Computed values

VAu3 (P4/nmm) was studied in r²SCAN, where its cell volume V (Z = 2) equals 132.5 Å³.

cubic perovskite sodium metatantalate was studied in r²SCAN, where its unit cell volume equals 61.37 Å³ and its number of atoms in the cell equals 5.

CdAl4N4Te (No. 160) was studied in PET-OMAD-S (machine-learned potential), where its unit-cell volume (hexagonal axes, 30 atoms) equals 417.1 Å³.

Within r²SCAN, Cu3PdO4 (No. 15) is found to have a unit cell volume of 358.4 Å³, a number of atoms in the cell of 32 and a volume per atom of 11.20 Å³.